r²SCAN gives L12-ordered NiPd3 a Ni magnetic moment of 1.05 μB and a Pd magnetic moment of 0.37 μB.